Sc5Ga3 [#193], with the lattice vectors of Sc5Pb3
functional: PBEsol
calculated band gap: 0.0 eV